{"formula": "normal spinel Mg2TiO4", "case": "temperature: 300", "xc": "r²SCAN+U", "maximum directional κ_L at 300 K from the r2SCAN+U phonon Boltzmann transport equation [W/m-K]": 28.48, "directionally averaged isotopically pure lattice thermal conductivity κ_lat at 300 K from the Boltzmann transport equation with r²SCAN+U [W/m-K]": 29.16, "four-phonon contribution to the total scattering rate of heat-carrying phonons at 300 K (BTE, r2SCAN+U) [%]": 4.0, "MFP above which phonons contribute half of κ_L at 300 K from the Boltzmann transport equation with r²SCAN+U [nm]": 67.3, "κ_ph,a (300 K, r2SCAN+U BTE) [W/m-K]": 28.48, "lattice thermal conductivity along the b axis at 300 K (BTE, r2SCAN+U) [W/m-K]": 28.48}
{"formula": "NaCuO2", "sg": "C2/m", "case": "temperature: 300", "xc": "r²SCAN+U", "maximum directional κ_L at 300 K from the r2SCAN+U phonon Boltzmann transport equation [W/m-K]": 41.26, "directionally averaged isotopically pure lattice thermal conductivity κ_lat at 300 K from the Boltzmann transport equation with r²SCAN+U [W/m-K]": 19.19, "four-phonon contribution to the total scattering rate of heat-carrying phonons at 300 K (BTE, r2SCAN+U) [%]": 13.5, "MFP above which phonons contribute half of κ_L at 300 K from the Boltzmann transport equation with r²SCAN+U [nm]": 25.6, "κ_ph,a (300 K, r2SCAN+U BTE) [W/m-K]": 6.06, "lattice thermal conductivity along the b axis at 300 K (BTE, r2SCAN+U) [W/m-K]": 41.26}